| Compound | Symmetry | Method | Result |
|---|---|---|---|
| PtAu | P4/nmm, no. 129 | DFT-r2SCAN | unit cell volume (4 atoms) 65.44 Å³; volume per atom 16.36 Å³ |
| chalcopyrite AgAlTe$_{2}$ | - | r2SCAN+rVV10 | unit cell volume 484.6 Å³; number of formula units Z 4; volume per atom 30.29 Å³ |
| GaAl$_{2}$Sb$_{3}$ | P3m1, no. 156 | DFT-PBEsol | unit cell volume (Z = 1) 174.6 Å³ |
| CuAu-ordered AlGaAs$_{2}$ | P-4m2, no. 115 | GFN1-xTB (tight binding) | unit cell volume 91.24 Å³; number of formula units Z 1 |